Computed values

monoclinic SrLaMgRuO6 in Pc (at 600 K) was studied in r2SCAN, where its cubic-to-harmonic force ratio in percent at classical thermal displacements equals 20, its four-phonon share of heat-carrying phonon scattering in per cent equals 14 and its percentage contribution of tunneling to thermal conductivity equals 32.